Calculated properties

According to r2SCAN, K5Np3O12 (P-62m) has an E_hull of 32 meV atom⁻¹, an atomization energy per atom of 5.24 eV per atom, a N(EF) of 0.71 per eV per atom, an unenhanced Sommerfeld coefficient γ of 33.6 mJ/(mol K²), a D_calc of 5.32 g/cm^3 and a formation enthalpy with spin-orbit coupling of -2.711 eV per atom. According to r2SCAN, Sr2Pt4Zn3Sb (P-4m2) has an E_hull of 99 meV atom⁻¹, an atomization energy per atom of 4.09 eV per atom, a N(EF) of 0.32 per eV per atom, an unenhanced Sommerfeld coefficient γ of 7.6 mJ/(mol K²), a D_calc of 10.41 g/cm^3 and a formation enthalpy with spin-orbit coupling of -0.732 eV per atom. At the r2SCAN level, Ta3Co3C (Fd-3m) shows an E_hull of 57 meV atom⁻¹, an atomization energy per atom of 6.82 eV per atom, a N(EF) of 0.95 per eV per atom, an unenhanced Sommerfeld coefficient γ of 15.68 mJ/(mol K²), a D_calc of 13.41 g/cm^3 and a formation enthalpy with spin-orbit coupling of -0.308 eV per atom. According to r2SCAN, Y4SiAsSe2 (P2/m) has an E_hull of 2 meV atom⁻¹, an atomization energy per atom of 5.41 eV per atom, a N(EF) of 0.22 per eV per atom, an unenhanced Sommerfeld coefficient γ of 4.16 mJ/(mol K²) and a D_calc of 5.19 g/cm^3.